Simulation summary

Calculations on CuCr4GeS8 (F-43m) with DFT (r2SCAN) yield a spectral reflectance R(λ) at 450 nm of 34 %, a spectral reflectance R(λ) at 550 nm of 39 %, a spectral reflectance R(λ) at 633 nm of 32 % and a spectral reflectance R(λ) at 650 nm of 32 %.
Calculations on PbCPH6Cl3 (Pm) with r²SCAN+rVV10 shifted to the HSE06 gap yield a n(589 nm) at 40° from the a axis of 1.99, a refractive index along the b axis at 589 nm of 2.04 and a refractive index at 589 nm at 33° to the c axis of 2.06.
Calculations on a (0001)-oriented surface of GdZnGaGe2 (P3m1) with DFT (PBEsol) yield a surface energy γ of 0.76 J/m2.
Calculations on Pb2HgS2Se (P1) with DFT (r2SCAN) yield a cell volume per atom of 27.5 Å³/atom.
With DFT (r2SCAN), we obtain for CaNiAu (Imma) a shear elastic modulus of 38.0 GPa, a Young's modulus of elasticity of 101 GPa, a Poisson's ratio σ of 0.33, a density of 9.13 g/cm³, a bulk modulus of 98.3 GPa and an A_U of 0.65.
Calculations on n-type carriers in FeP3 (P-1) with r²SCAN with spin–orbit coupling (remark: The undoped crystal's own electrons and holes change the coefficient by 10 μV/K or more up to 10¹⁸ per cm³ at 600 K and up to 10¹⁹ at 900 K, and the second set's often at heavier doping and lower temperature too. Those values hang on the gap, and on giving electrons and holes the same relaxation time. r2SCAN usually makes a gap too narrow) yield a maximum PF/τ at 300 K of 13 ×10¹⁰ W/(m K² s), a maximum PF/τ at 600 K of 20 ×10¹⁰ W/(m K² s) and a maximum PF/τ at 900 K of 22 ×10¹⁰ W/(m K² s).
Calculations on Hf4SnGe (P4/mcc) with DFT (r2SCAN) yield an interband ε_2 at 3 eV of 15 and an interband ε_2 at 5 eV of 9.1.
Calculations on RbMg2Zn2P3 (R-3m) with DFT (r2SCAN) yield an enthalpy of formation of -0.56 eV/atom.
Calculations on In5S8 (F-43m) with DFT (r2SCAN) yield a d ln M/d ln V of -0.05 and a bulk modulus of 51.9 GPa.
Calculations on Rb3NiO3 (Cmcm) with r²SCAN+U yield an electron DOS mass m_de of 25 m₀, a N_c at 300 K of 3.2e+21 cm^-3, an energy offset of the next same-spin conduction band of 0.00 eV, a hole effective mass m_h* of 28 m₀, a hole DOS effective mass of 21 m₀ and a valence band effective density of states N_v at 300 K of 2.4e+21 cm^-3.
Calculations on Mg15Sn (P-6m2) with DFT (r2SCAN) yield an average interband ε₂ between 800 and 2500 nm of 80.
Calculations on Ti2TaCo3 (P4/mmm) with DFT (r2SCAN) yield a bulk modulus K of 179 GPa.
With r²SCAN+U+rVV10, we obtain for Cs4Bi2MnCl12 (R-3m) a Curie–Weiss temperature of -1.8 K.
With DFT (r2SCAN), we obtain for HfPd6Pt (P4/mmm) an enthalpy of formation of -0.47 eV/atom.
Calculations on glassy Ag11Ge20Se47S22 with r²SCAN+rVV10 (remark: a learned potential made the glass) yield a harmonic specific heat at 100 K of 0.231 J/(g K), a harmonic specific heat at 150 K of 0.280 J/(g K), a harmonic specific heat at 200 K of 0.306 J/(g K), a harmonic specific heat at 250 K of 0.321 J/(g K), a harmonic specific heat at 300 K of 0.330 J/(g K) and a harmonic specific heat at 400 K of 0.339 J/(g K).
With DFT (r2SCAN), we obtain for the (10-10) surface of BaZn2V2O8 (P-3) (ending in half a plane of Ba over O) an E − E_VBM of occupied surface states of 0.33 eV, an empty surface state depth below E_C of 0.24 eV and a direction-averaged surface stress (tensile positive) of 0.1 N/m.
With r²SCAN+rVV10, we obtain for spinel magnesium orthogermanate (110)/cubic lithium telluride (110) a W_sep of 1.41 J/m2, a minimum distance across the interface d_min of 1.86 Å and an interface dipole barrier of -0.679 eV.
Calculations on Zr2RuGe2 (C2/m) with DFT (r2SCAN) yield an unscreened free-electron (Drude) plasma energy of 2.61 eV, a minimum unscreened plasma energy over polarizations of 2.40 eV, a lowest-energy plasmon of 18.78 eV, a solar absorptance at zero transmittance of 48 %, a daylight transmission at 10 nm thickness of 23 % and a hyperbolic window width of 0.00 eV.
With PET-MAD-S 1.6+D3(BJ) (machine-learned potential), we obtain for Sn3S4Se2 (C2/m) a lowest ω_opt(Γ) (< 0 if imaginary) of 52.11 cm⁻¹.
Calculations on tetragonal tribarium silicate (110)/monoclinic Y2MoO6(100) with r²SCAN+rVV10 yield a W_sep of 1.34 J/m2, a minimum distance across the interface d_min of 2.21 Å and an interface dipole barrier of -1.53 eV.
With DFT (r2SCAN), we obtain for Cs4Nb3Si4O17 (C2/m) an E above hull of 7 meV/atom, a cohesive energy (E_coh) of 6.01 eV/atom and a density of 4.55 g/cm³.
With TASK, we obtain for VInAsF6 (P3) (on the lattice of VInSbF6) a net magnetic moment μ of 0.33 μB/atom.
With DFT (PBEsol), we obtain for V2GaC (R3m) a lowest ω_opt(Γ) (< 0 if imaginary) of 124.7 cm⁻¹, a phonon contribution to the basal-plane electrical resistivity at 300 K of 11.39 micro-ohm cm, a phonon-induced electrical resistivity in the c direction at 300 K of 53.61 micro-ohm cm, an electron-phonon coupling parameter of 0.225 and an average distance an electron travels between collisions at 300 K of 8.544 nm.
With r²SCAN with HSE06 band edges, we obtain for a F-for-Se substitution (FSe) in La2Ag2O2TeSe (P4mm) a luminescence band width at 300 K for capture of an electron by the defect with charge 0 of 0.36 eV.